First-principles data

| Formula | Space group | Method | Result | measured |
|---|---|---|---|---|
| diamminenickel(II) iodide | C2 | r2SCAN+rVV10 | density ρ 3.29 g/cm³; energy relative to the most stable decomposition products 43 meV per atom; cohesive energy of the solid 3.27 eV per atom | - |
| manganese metagermanate | Pmma | r2SCAN+U | density ρ 5.67 g/cm³; energy relative to the most stable decomposition products 67 meV per atom | MnGeO3 (orthopyroxene (enstatite type), Pbca): density 4.777 g/cm³ (X-ray lattice constants) |
| Ge₂AsTe₂ | R3̄m | r2SCAN+rVV10 | density ρ 6.00 g/cm³; energy relative to the most stable decomposition products 40 meV per atom; cohesive energy of the solid 3.26 eV per atom; DOS(EF) 0.11 per eV per atom | - |
| Ni₂AsSe | P6̄m2 | r2SCAN | density ρ 7.67 g/cm³; cohesive energy of the solid 3.95 eV per atom; DOS(EF) 0.64 per eV per atom | - |